crystal  symmetry  method  result
AlIn₂Se₂S₂  #12  HSEsol  unit cell volume 298.4 Å³; number of atoms in the cell 14
NaPaO₃  #148  r²SCAN  unit cell volume (hexagonal axes, 30 atoms) 470.7 Å³
Cs₂Pb₂I₂Cl₃Br  #38  CAM-B3LYP  unit cell volume 834.0 Å³; number of formula units Z 2
Ca₂ThZrSb₂  #115  r²SCAN  unit cell volume 177.1 Å³; number of atoms in the cell 6; volume per atom 29.51 Å³
BaZn₂Ge₂  #139  HISS+SOC  unit cell volume 215.2 Å³; number of atoms in the cell 10
UPd₂Ge₂  #139  r²SCAN  unit cell volume 185.2 Å³; number of formula units Z 2; volume per atom 18.52 Å³
In₃Al₂As₂Bi₃  #44  GGA-PBEsol  unit cell volume (20 atoms) 628.5 Å³
ScGeSbO₆  #163  r²SCAN  unit cell volume 199.4 Å³; number of formula units Z 2; volume per atom 11.08 Å³